Compound & Space group & Method & Imaginary dielectric function ε$_2$ (interband only) at 0.5 eV & Imaginary dielectric function ε$_2$ (interband only) at 0.75 eV & Imaginary dielectric function ε$_2$ (interband only) at 1 eV & Imaginary dielectric function ε$_2$ (interband only) at 1.25 eV & Imaginary dielectric function ε$_2$ (interband only) at 1.5 eV & Imaginary dielectric function ε$_2$ (interband only) at 2 eV \\
\hline
HfZrMoCu & F$\bar{4}$3m & r2SCAN & 56 & 71 & 47 & 45 & 35 & 23 \\